{"formula": "Na6(PO4)2·H2O", "sg": "C2/c", "xc": "DFT (r2SCAN)", "distance to the convex hull [meV/atom]": 0.0, "E_coh [eV/atom]": 4.46, "density [g/cm3]": 2.72}
{"formula": "cubic CaF6Pd", "sg": "Fm-3m", "xc": "DFT (PBEsol)", "calculated electronic band gap [eV]": 1.97}
{"formula": "hexagonal AgCsTe", "sg": "P-6m2", "xc": "DFT (LDA)", "effective mass of electrons [m_0]": 0.07}
{"formula": "Fm-3m Co2FeAl(100) on I-4 ZnAl2Se4(100)", "xc": "r²SCAN+rVV10 with HSE06 band edges", "remark": "this method failed a lab check: a barrier's change between two metals on one substrate", "n-type barrier height [eV]": 1.78, "p-type barrier height [eV]": 1.45}
{"formula": "trigonal IrLa2Pt", "sg": "P-3m1", "xc": "DFT (r2SCAN)", "abs. cross section per particle volume (small sphere in water, 400–700 nm) [μm²/μm³]": 13, "abs. cross section per particle volume (small sphere in water, 700–1350 nm) [μm²/μm³]": 8.7}
{"formula": "tetragonal AsAuCu2Se4", "sg": "I-42m", "xc": "DFT (r2SCAN)", "intraband plasma frequency [eV]": 1.31, "rms electron group velocity at EF [×10⁵ m/s]": 3.19, "ρ0 × λ [×10⁻¹⁶ Ω m²]": 95.9, "minimum plasma energy ħω_p [eV]": 1.28, "ωp,max [eV]": 1.32, "ρ × λ (best axis) [×10⁻¹⁶ Ω m²]": 93.9}
{"formula": "orthorhombic Cu2GaYZn", "sg": "Imm2", "xc": "DFT (r2SCAN)", "intraband plasma frequency [eV]": 6.17, "rms electron group velocity at EF [×10⁵ m/s]": 6.76, "ρ0 × λ [×10⁻¹⁶ Ω m²]": 9.20, "minimum plasma energy ħω_p [eV]": 5.71, "ωp,max [eV]": 6.85, "ρ × λ (best axis) [×10⁻¹⁶ Ω m²]": 7.30}
{"formula": "orthorhombic MnNi3Rh3Ta", "sg": "Amm2", "xc": "BEEF-vdW", "total magnetic moment per atom [μB per atom]": 0.61}